We ran DFT-r2SCAN on the (As_Si + C_O) complex in alpha-quartz SiO2 (remark: As_Si–C_O(-3) has rearranged away from the named sites; the host may rearrange around As_Si–C_O(-3); As_Si–C_O(-3) may not be converged; As_Si–C_O can rearrange into a lower defect) and found that its complex binding energy (positive = bound) for As_Si[-] + C_O[2-] → (As_Si-C_O)[3-] is -0.74 eV. We ran PBE0 on the (C_Si + Mg_Si) complex in β-Si3N4 (remark: the host may rearrange around C_Si–Mg_Si(+1)) and found that its complex binding energy (positive = bound) for C_Si[+] + Mg_Si[0] → (C_Si-Mg_Si)[+] is 2.89 eV.